Al2InB2As5 in No. 1, P1-ordered, unlike-pair fraction 50%
functional: DFT-PBEsol
average volume per atom: 20 Å³ per atom